NiCr2S4 (C2/m, monoclinic) by DFT-PBEsol -> cell volume (Z = 2) 202.7 Å³
Sr5SeS3Te (Cm) by DFT-r2SCAN -> cell volume (20 atoms) 605.5 Å³